Computed values

LAK predicts that PtCu (Pm-3m) has a near-Fermi-level density of states (DOS, window half-width ≈ 0.2 eV) of 1.225 states/eV per atom and an avg. Fermi velocity v_F of 2.998 10⁵ m/s.

r2SCAN+U predicts that tetragonal V3O7 (I4/mmm, No. 139) has a shear modulus of 67.7 GPa, an elastic modulus of 179 GPa, a transverse contraction ratio of 0.33, a density of 3.78 g/cm³, a modulus of hydrostatic compression of 164 GPa and a universal anisotropy index A^U of 0.35. As measured, V3O7 (C2/c) has a density of 3.58 g/cm³.

DFT (r2SCAN) gives orthorhombic La2InSi (Amm2, No. 38) a ratio of bulk modulus to shear modulus of 1.68, a speed of longitudinal sound waves of 4.09 km s⁻¹, a transverse elastic wave velocity v_t of 2.36 km s⁻¹, a mean sound speed of 2.62 km s⁻¹, a Debye temperature θ_D of 253 K and a κ_ph,min of 0.52 W/(m·K).

r2SCAN with the coupling to phonons predicts that Ti6ON (P-31c) has a γ (r2SCAN) of 22.25 mJ/(mol K²).

hybrid DFT (HSE06) predicts that SrPo (Fm-3m) has a HSE06 lattice thermal conductivity in the a direction at 300 K from the phonon BTE of 5.59 W/(m·K), a lattice contribution to the thermal conductivity along b at 300 K (Boltzmann transport, HSE06 hybrid functional) of 5.59 W/(m·K), a phonon thermal conductivity along c at 300 K from Boltzmann transport calculations with the HSE06 hybrid functional of 5.59 W/(m·K), a HSE06 BTE mean free path Λ_50 at 50% thermal conductivity accumulation at 300 K of 28.0 nm, an isotropic average of κ_l at 300 K in the absence of isotopic disorder (HSE06 Boltzmann transport calculation) of 5.60 W/(m·K) and a proportion of heat-carrying phonon scattering due to 4-phonon interactions at 300 K (Peierls-Boltzmann equation, HSE06 hybrid functional) of 14.9 %.

DFT (r2SCAN) gives the (110) surface of FeAl3 (P4/mmm) a surface energy γ of 1.10 J/m2.

DFT (r2SCAN) gives rocksalt ZnO a temperature coefficient of the conduction band edge at 300 K (fixed lattice) of -0.23 meV/K, a ZPR_c at fixed lattice constants of -114 meV and a CB edge energy shift ΔE_c at 300 K excluding lattice expansion of -147 meV.

DFT (r2SCAN) predicts that tetragonal Ca2Au3Ga4Bi (P-4m2, No. 115) has a density of states at the Fermi level of 0.31 per eV per atom.

DFT (r2SCAN) predicts that monoclinic MgGa2Al3 (C2/m, No. 12) has a V_zz(Mg) of 0.07 ×10²¹ V/m², an EFG asymmetry parameter η at the Mg site of 0.65, a magnitude of e²qQ/h at the Mg site of 0.335 MHz and a highest-frequency Mg NQR line of 0.094 MHz.

r2SCAN+U+rVV10 predicts that CuRe2(NH3)4O8 (P-1) has an average Bader volume per Cu atom of 10.2 Å³, an average Bader volume per Re atom of 11.6 Å³, an average Bader volume per O atom of 17.1 Å³, an average Bader volume per N atom of 14.9 Å³ and an average Bader volume per H atom of 3.2 Å³.

DFT (r2SCAN) predicts that tetragonal Ag2AlBO4 (I-4, No. 82) (remark: signs depend on the cell's orientation) has a piezoelectric charge constant (d14) of 5.2 pC/N, a piezoelectric charge constant (d15) of -5.9 pC/N, a piezoelectric charge constant (d31) of -4.8 pC/N and a piezoelectric charge constant (d36) of -0.4 pC/N.

r2SCAN+rVV10 predicts that rhombohedral AlS (R3m, No. 160) has a density of 2.25 g/cm³, a formation energy ΔE_cp relative to the most competing phases of 40 meV atom⁻¹ and a crystal binding energy relative to isolated atoms of 4.42 eV/atom.

r2SCAN+U+rVV10 gives RbMn2PuBr8 (P-3) an energy above the convex hull of 97 meV atom⁻¹, a density of 4.45 g/cm³ and a formation energy per atom including spin-orbit coupling of -1.517 eV/atom.

DFT (r2SCAN) gives orthorhombic TaFeRuIr (Pmmm, No. 47) an absorptive part of the interband relative permittivity at 3 eV of 29 and an absorptive part of the interband relative permittivity at 5 eV of 12.

DFT (r2SCAN) predicts that tetragonal NbO2 (I41/a, No. 88) (at 300 kelvin) has a κ_L along a of 7.7 W/(m·K), a b-direction phonon thermal conductivity k_ph of 7.7 W/(m·K) and a κ_ph ∥ c of 11 W/(m·K).

r2SCAN+rVV10 shifted to the HSE06 gap predicts that monoclinic KBiMgS3 (P21/m, No. 11) has a refractive index in the long-wavelength limit of 2.36, a clamped-ion dielectric permittivity ε(∞) of 5.57, a n at 589 nm of 2.55, a birefringence in the long-wavelength limit of 0.271, a birefringence value (Δn) at λ = 589 nm of 0.378 and a ν_d of 8.9.

DFT (r2SCAN) predicts that EuSn (Cmcm) has a Eu 5d contribution to N(E_F) in states per eV per Eu atom of 0.50, a Eu 4f contribution to N(E_F) in states per eV per Eu atom of 0.61, a Sn 5s contribution to N(E_F) in states per eV per Sn atom of 0.008 and a Sn 5p contribution to N(E_F) in states per eV per Sn atom of 0.21.

DFT (r2SCAN) predicts that tetragonal TiTaN (P4/mmm, No. 123) has a Ti 3d contribution to N(E_F) in states per eV per Ti atom of 0.51, a Ta 5d contribution to N(E_F) in states per eV per Ta atom of 0.31 and a N 2p contribution to N(E_F) in states per eV per N atom of 0.058.

HSE06 with spin–orbit coupling predicts that hexagonal ordered Ba1.5Sr1.5SbN (P63/mmc, No. 194) has a n_i(600 K) of 1.6e+14 cm⁻³ and a n_i(900 K) of 2.2e+16 cm⁻³.

DFT (r2SCAN) gives orthorhombic FeRhPt (Cmcm, No. 63) a heat of formation of -0.20 eV/atom.

r2SCAN+U predicts that Li2BaMnV2O8 (P-3) (at 600 K) has a lattice thermal conductivity along the a axis within a single 100 nm grain of 1.6 W/(m·K), a phonon thermal conductivity in the b direction inside one 100 nm grain of 1.6 W/(m·K) and an intragranular κ_lat along the c axis (grain size 100 nm) of 1.4 W/(m·K).

r2SCAN+rVV10 predicts that rhombohedral Li3LaPo3 (R-3, No. 148) has a V_zz(Li) of -0.024 ×10²¹ V/m², an EFG asymmetry parameter η at the Li site of 0.19, a magnitude of e²qQ/h at the Li site of 0.023 MHz, a highest-frequency Li NQR line of 0.011 MHz, a V_zz(La) of -0.42 ×10²¹ V/m² and an EFG asymmetry parameter η at the La site of 0.00.

DFT (r2SCAN) gives BaY4Zn5 (P4/mmm) a Re(ε) at 633 nm of 0.15 and an imaginary relative permittivity (2nk) at 633 nm of 18.

DFT (r2SCAN) predicts that Eu3B2S6 (C2/c) has an average Bader volume per Eu atom of 19.8 Å³, an average Bader volume per B atom of 4.5 Å³ and an average Bader volume per S atom of 29.2 Å³.

r2SCAN+rVV10 predicts that orthorhombic Rb4RaCl6 (Cmcm, No. 63) has an energy above the convex hull of 45 meV atom⁻¹, a crystal binding energy relative to isolated atoms of 3.60 eV/atom, a density of 3.37 g/cm³ and a formation energy per atom including spin-orbit coupling of -2.425 eV/atom.

DD-r2SCANH with spin-orbit coupling gives trigonal ScSbO3 (P-31c, No. 163) a DD-r2SCANH minimum direct gap minus fundamental gap of 0.94 eV.

DFT (r2SCAN) predicts that KLi4Pd3F12 (Im-3) has a magnetic moment of 0.05 μB/atom.

DFT (r2SCAN) predicts that hexagonal Mg3IrAl3Ge2 (P-62m, No. 189) has a L* of 77, a CIELAB a* of -6, a b* value of 4 and a chroma (C*_ab) of 7.

DFT (r2SCAN) predicts that hcp Ir (P63/mmc) (+3.6% biaxial strain in the (11-20) plane) has a lowest zone-centre optic mode frequency (negative when imaginary) of 99.23 1/cm.

r2SCAN+rVV10 predicts that hexagonal In6GaBi4 (P-6m2, No. 187) has an average Bader volume per In atom of 26.7 Å³, an average Bader volume per Ga atom of 22.7 Å³ and an average Bader volume per Bi atom of 33.8 Å³.

DFT (r2SCAN) gives tetragonal Ba5Au2O8 (I4/mmm, No. 139) a shortest Au–O bond length of 2.04 Å and a shortest Ba–O bond length of 2.70 Å.

r2SCAN+U+rVV10 shifted to the HSE06 gap predicts that Rb2MnBr2Cl2 (Immm) has a real part of the refractive index for E ∥ a at 589 nm of 1.77, a RI at 589 nm (along b) of 1.74 and a refractive index n_c at 589 nm of 1.74.